Calculated properties

Task: estimate the r²SCAN result for V2TaC (#194).
Answer: unit cell volume (8 atoms) 101.9 Å³

Task: estimate the PBEsol result for AlCu2Co2Ti3 (#25).
Answer: volume of the unit cell 105.6 Å³, number of atoms in the cell 8 and volume per atom 13.21 Å³

Task: estimate the rev-vdW-DF2 result for tetragonal InAgSe2.
Answer: volume of the conventional unit cell (16 atoms) 452.1 Å³ and volume per atom 28.25 Å³

Task: estimate the PBEsol result for Sn3Sr4O10 (#139).
Answer: unit cell volume 475.2 Å³, number of atoms in the cell 34 and volume per atom 13.98 Å³

Task: estimate the r²SCAN result for Cu2RbP (#166).
Answer: cell volume (hexagonal axes) 261.7 Å³ and number of formula units Z 3

Q: What does rev-vdW-DF2 give for GaBNSb (#156)?
A: The cell volume V (12 atoms) is 186.8 Å³.

Task: estimate the PET-OMAD-S (machine-learned potential) result for IrGe2 (#225).
Answer: conventional cell volume (Z = 4) 205.0 Å³

Task: estimate the r²SCAN result for AlWO4 (#8).
Answer: cell volume 488.3 Å³ and number of formula units Z 8

Q: What does r2SCAN+rVV10 give for Mn3Rb2Te4 (#132)?
A: The unit-cell volume (Z = 2) is 586.6 Å³.

Q: What does r²SCAN give for Mn2LaNaSi2 (#99)?
A: The unit cell volume (Z = 1) is 125.7 Å³ and the volume per atom is 20.95 Å³.

Q: What does mBEEF give for Sn2CdPbSe4 (#47)?
A: The cell volume V (8 atoms) is 214.2 Å³.

Q: What does revPBE give for Si2CGe (#115)?
A: The unit cell volume (Z = 1) is 61.66 Å³.

Task: estimate the r²SCAN result for TaCsO3 (#99).
Answer: unit cell volume 90.35 Å³ and number of atoms in the cell 5

Q: What does r²SCAN give for ordered Cs0.5Li0.5ReO4 (#164)?
A: The unit cell volume is 229.4 Å³ and the number of atoms in the cell is 12.

Q: What does HSE06 give for BeAg4F4 (#216)?
A: The cell volume is 677.9 Å³ and the number of atoms in the cell is 36.

Task: estimate the r²SCAN result for V2NiGa (Immm).
Answer: unit cell volume 102.5 Å³ and number of formula units Z 2